Computed values

- FLaO<sub>3</sub>Se [P2<sub>1</sub>/c]: r2SCAN meta-GGA shortest Se–O bond length 1.68 Å, shortest La–F bond length 2.35 Å
- BiVO<sub>4</sub>(001) (Pbcn)/AgCoO<sub>2</sub>(0001) (P6<sub>3</sub>/mmc) junction: r2SCAN+rVV10 W<sub>sep</sub> 0.811 J m-2, shortest interatomic distance across the interface 2.08 Å, interface dipole potential step ΔV 0.660 eV
- MgNbO<sub>6</sub>Ta [P-31c]: r2SCAN meta-GGA magnesium electric field gradient (V<sub>zz</sub>) 0.26 ×10²¹ V/m², quadrupole asymmetry parameter for magnesium 0.00, abs(C<sub>Q</sub>) for Mg 1.23 MHz, highest nuclear quadrupole resonance frequency of magnesium 0.369 MHz, tantalum electric field gradient (V<sub>zz</sub>) 14.4 ×10²¹ V/m², quadrupole asymmetry parameter for tantalum 0.00
- NiRh6Ir2 [P-1]: r2SCAN meta-GGA plasma frequency 4.49 eV, square root of the mean-square Fermi velocity 2.85 ×10⁵ m/s, λ × ρ<sub>0</sub> 7.95 ×10⁻¹⁶ Ω m², lowest free-carrier plasma energy 4.05 eV, maximum plasma frequency 4.88 eV, resistivity × MFP along the best axis 6.59 ×10⁻¹⁶ Ω m²
- CsCl-type CoSc, iridium at the cobalt position, 1/16 substitution: DFT-LDA calculated highest occupied to lowest unoccupied eigenvalue gap 0.000 eV
- ordered Cd<sub>0.5</sub>Hg<sub>0.5</sub>Se [P4/mmm], P = 0.5 GPa: DFT (PBEsol) near-Fermi-level density of states (DOS, window half-width ≈ 0.4 eV) 0.392 states/eV per atom
- Ga<sub>5</sub>Ir [I4/mcm]: r2SCAN meta-GGA reflectivity at 450 nm 57 %, reflectivity at 550 nm 53 %, reflectivity at 633 nm 48 %, reflectivity at 650 nm 49 %
- wurtzite BeO [P63mc], Be vacancy: HSE06 hybrid DFT net spin magnetic moment m<sub>s</sub> at defect charge +1 3 Bohr magnetons, net spin magnetic moment m<sub>s</sub> at defect charge 0 2 Bohr magnetons, net spin magnetic moment m<sub>s</sub> at defect charge -1 1 Bohr magnetons, net spin magnetic moment m<sub>s</sub> at defect charge -2 0 Bohr magnetons